HgBeTe2 in I-42d by the RPA on a second structure type (on r²SCAN's orbitals) -> relative energy of the α-NaFeO2 structure type in the random-phase approximation 359 meV per atom, absolute RPA energy difference from the α-NaFeO2-type structure 359 meV per atom